crystal & symmetry & method & remark & c$_{12}$ [GPa] & ν (Hill average) & speed of sound (longitudinal, polycrystalline) [km s⁻¹] \\
\hline
B2 CoAl & Pm-3m & r2SCAN & doubtful & 134.0 & 0.227 & 7.700 \\